Simulation summary

DFT-r2SCAN gives SrCe2S4 (I-42d) a S quadrupolar coupling constant C_Q (absolute value) of 2.39 MHz and a highest S NQR frequency of 1.37 MHz.
r2SCAN+U predicts that BaTm2NiO5 (Immm) has an elastic constant C44 of 66.8 GPa, an elastic constant C55 of 111 GPa and an elastic constant C66 of 49.6 GPa.
DFT-PBEsol gives SrV2O6 (C2/c) a Debye temperature Θ_D from the average sound velocity of 256.7 K.
DFT-PBEsol predicts that BeHg2Zn2Se5 (I-4m2) has a volume of 23.5 Å³ per atom.
rVV10 predicts that ordered In0.5Ga0.5S (P3m1) has a lowest q = 0 optical phonon frequency ν_opt (minus sign if imaginary) of 22.26 cm⁻¹.
DFT-r2SCAN predicts that MoCoSi (Pnma) has an exothermicity of reaction with solid S of 1.34 eV per S atom and a weight gain in the first step of sulfur uptake of 35.0 %.
r2SCAN+rVV10 predicts that KTl2PbCl5 (Cmc21) has a heat of formation of -1.47 eV/atom.
WC gives Co2Ga2Ge(10-10) (P-3m1) (film thickness 3.4 Å) (remark: doubtful: it includes the strain energy of another functional's geometry) a specific surface energy of 1.95 J m-2.
DFT-r2SCAN gives ordered Ag3In0.25Al0.75 (P4/mmm) a lightness (L*) of 91, a CIELAB a* (+ red, − green) of -1, a colour coordinate b* of 10 and a CIELAB chroma C* of 10.
DFT-r2SCAN predicts that amorphous AlYO3 on GaAs (remark: a learned potential made the glass; this method failed its lab check) has a density of the dielectric of 4.063 g/cm3 and an insulator's high-frequency relative permittivity ε_∞ of 3.221.
r2SCAN+U+rVV10 gives Ga2TiI8 (C2/m) a max. atomic-sphere spin moment m_s of 1.66 μ_B.
DFT-HSE06 gives Li2PuPd2P2 (R-3m) a calculated electronic band gap of 0.00 eV.
HISS predicts that orthorhombic Cu2CdGeSe4 has a calculated lowest direct band-gap energy E_dir of 1.448 eV. Experimentally, Cu2CdGeSe4 (Pmn21) has a band gap of 1.2 eV (orthorhombic).
r2SCAN+rVV10 predicts that MnTaS4 (P2/m) has a calculated electronic band gap of 0.00 eV.
evGW0@r2SCAN predicts that CaMnBr6 (C2) has a calculated electronic band gap of 2.54 eV.
DFT-r2SCAN gives Sr5LaZn6 (Cmmm) an absorption cross section per unit volume of a small sphere in water from 400 to 700 nm of 32 μm²/μm³ and an absorption cross section per unit volume of a small sphere in water from 700 to 1350 nm of 6.9 μm²/μm³.
MGGAC predicts that hexagonal CsNiF3 (FM spin arrangement) has a total magnetic moment per atom of 0.40 μ_B/atom. When CsNiF3 (phase not stated) is measured, the saturation moment per atom is 0.12 μB (4.2 K, not the form ordering near 2.7 K).
DFT-r2SCAN predicts that Sr2RuAuN (P4/mmm) has a spectral reflectance R(λ) at 450 nm of 42 %, a spectral reflectance R(λ) at 550 nm of 51 %, a spectral reflectance R(λ) at 633 nm of 55 % and a spectral reflectance R(λ) at 650 nm of 56 %.
DFT-HSE06 gives Na2FeTcF8 (Cmmm) a calculated electronic band gap of 2.22 eV.
DFT-r2SCAN gives LaPtAlO6 (P312) an abs(m_spin) on Pt (SOC) of 0.47 μ_B and an abs(m_spin) on O (SOC) of 0.16 μ_B.
DFT-r2SCAN gives FeRh5Pt2 (I4/mmm) a nearest-neighbour bond length d(Fe–Rh) of 2.65 Å, a shortest Rh–Rh bond length of 2.65 Å and a shortest Pt–Pt bond length of 2.70 Å.
DFT-r2SCAN gives YPd7Cu5 (Imm2) a Re(ε) at 633 nm of -3.9 and an imaginary part of the dielectric function at 633 nm of 20.
r2SCAN+rVV10 predicts that Cs2CuAmBr6 (Fm-3m) has an interband contribution to ε_2 at 3 eV of 0.20 and an interband contribution to ε_2 at 5 eV of 0.70.
DFT-r2SCAN gives LaIrZn2Al (Imm2) (remark: metallic, and in good metals electrons carry most of the heat) a K/μ of 3.48, a longitudinal sound velocity of 3.92 km s⁻¹, a transverse wave speed c_T of 1.79 km s⁻¹, an average sound speed v_avg of 2.02 km s⁻¹, a Debye temperature θ_D of 224 K and a theoretical minimum κ_L of 0.58 W m-1 K-1.
r2SCAN+U predicts that SrCrSi4O10 (P4/ncc) has a total magnetic moment per atom of 0.00 μ_B/atom.
DFT-r2SCAN predicts that ZnSnBi2 (I-42d) has a volume of 34.7 Å³ per atom.
r2SCAN+U predicts that CuCr2O5 (C2/c) has a heat of formation of -1.64 eV/atom.
DFT-r2SCAN predicts that LuPbH (P-6m2) has a N_5d(E_F) of Lu in states/(eV·Lu atom) of 0.26, a N_4f(E_F) of Lu in states/(eV·Lu atom) of 0.001, a N_6s(E_F) of Pb in states/(eV·Pb atom) of 0.017, a N_6p(E_F) of Pb in states/(eV·Pb atom) of 0.30 and a N_1s(E_F) of H in states/(eV·H atom) of 0.005.
DFT-r2SCAN predicts that Ag2WSe4 (I-42m) has a refractive index n_⊥ for polarisation normal to c of 2.684 and a n_c of 2.524.
r2SCAN+rVV10 predicts that amorphous Si–C–H (21 at.% Si, 72 at.% C and 7 at.% H, mass density 1.979 g cm⁻³) (remark: a learned potential made the glass; this method failed its lab check; its conductivities tend to be low) has a thermal conductivity (Allen-Feldman, 100 K) of 0.373 W m-1 K-1, a thermal conductivity (Allen-Feldman, 150 K) of 0.588 W m-1 K-1, a thermal conductivity (Allen-Feldman, 200 K) of 0.758 W m-1 K-1, a thermal conductivity (Allen-Feldman, 250 K) of 0.889 W m-1 K-1, a thermal conductivity (Allen-Feldman, 400 K) of 1.13 W m-1 K-1 and a thermal conductivity (Allen-Feldman, 500 K) of 1.21 W m-1 K-1.
r2SCAN with HSE06 band edges gives a potassium dopant on a barium site in Ba(PF6)F (P-1) (remark: further charges may be stable) a ZPL (e⁻ capture at q = 0) of 5.89 eV, a reorganisation energy λ for electron capture by a centre of charge 0 of 2.81 eV, a mean phonon energy ħω for electron capture at q = 0 of 47 meV, a lower bound on the Huang–Rhys factor S for electron capture in charge state 0 of 60.4, a classical barrier for electron capture by multiphonon emission at a center of charge 0 of 0.84 eV and an emission maximum assuming radiative electron capture by a center of charge 0 of 3.08 eV.
HSE06 + SOC predicts that electron carriers in FeRuP4 (P2/m) has a 300 K Seebeck coefficient when doped to 1e+18 carriers per cubic centimeter of -529 μV/K, a 300 K Seebeck coefficient when doped to 1e+19 carriers per cubic centimeter of -333 μV/K, a 300 K Seebeck coefficient when doped to 1e+20 carriers per cubic centimeter of -152 μV/K and a 300 K Seebeck coefficient when doped to 1e+21 carriers per cubic centimeter of -45 μV/K.